| Compound | Space group | System | Theory | Remark | Result |
|---|---|---|---|---|---|
| Li4CuNBrCl | Imm2, #44 | +1% equibiaxial strain in (010), other strain components zero | DFT (r2SCAN) | - | total (electronic + ionic) dielectric constant 9 |
| CrO3 | Ama2 | Cl on O's site, site 4b at 0.25 0.28 0.13, in equilibrium with the phases into which the crystal would decompose | r2SCAN+rVV10 with HSE06 band edges | - | energy of formation for net charge +1 with the electron chemical potential at the VBM 0.08 eV; energy of formation for net charge 0 with the electron chemical potential at the VBM 1.80 eV |
| film of BaHCl (001) on Cu2ZnGeTe4 (001) | - | - | r2SCAN+rVV10 with HSE06 band edges | - | band offset VBM(BaHCl) − VBM(Cu2ZnGeTe4) -1.56 eV; band offset CBM(BaHCl) − CBM(Cu2ZnGeTe4) 2.49 eV |
| BaN2F | Pmmn | - | DFT (r2SCAN) | - | magnetic polarization J 0.17 T; spin polarization of the density of states at the Fermi level 100 % |
| Sc2Se3 (scandium(III) selenide) | Fddd, #70 | - | HSE06 with spin–orbit coupling | - | intrinsic thermopower at 600 K with a scattering rate proportional to the density of states 342 uV/K; intrinsic thermopower at 900 K with a scattering rate proportional to the density of states 210 uV/K |
| cadmium metagermanate ilmenite | R-3, #148 | mobile holes (h⁺) | HSE06 with spin–orbit coupling | - | thermopower S with 1e+18 carriers/cm³ at 600 K 880 uV/K; thermopower S with 1e+19 carriers/cm³ at 600 K 681 uV/K; thermopower S with 1e+20 carriers/cm³ at 600 K 483 uV/K; thermopower S with 1e+21 carriers/cm³ at 600 K 286 uV/K |
| Cu3Fe3Sc5CrO15 | P31m, #157 | - | r2SCAN+U | - | density 4.56 g/cm³; decomposition energy (negative if stable) 40 meV/atom |
| Sc2MnZrO6 | R3, #146 | - | DFT (r2SCAN) | - | maximum site-projected spin moment 4.508 μB |
| AlAs0.75Sb0.25/Si0.125Ge0.875, (110) orientation, at the in-plane lattice constant of GaAs | - | - | HSE06 with spin–orbit coupling | this method failed a lab check: barrier for electrons | band offset CBM(Si0.125Ge0.875) − CBM(AlAs0.75Sb0.25) 0.172 eV |
| InTa(PO4)2 | C2/m, #12 | conduction electrons | HSE06 with spin–orbit coupling | - | maximum PF/τ at room temperature 11 ×10¹⁰ W/(m K² s); maximum PF/τ at 600 K 21 ×10¹⁰ W/(m K² s); maximum PF/τ at 900 K 25 ×10¹⁰ W/(m K² s) |
| PbLuCuSe3 | Cmcm, #63 | - | DFT (r2SCAN) | without LO-TO splitting | highest optical phonon frequency at Γ 185 1/cm |
| CuPdTeO6 | C2/c, #15 | - | DFT (r2SCAN) | - | vibrational free energy at 50 K 73 meV/atom; vibrational free energy at 100 K 72 meV/atom; vibrational free energy at 200 K 64 meV/atom; vibrational free energy at 298 K 50 meV/atom; vibrational free energy at 600 K -29 meV/atom; vibrational free energy at 1000 K -188 meV/atom |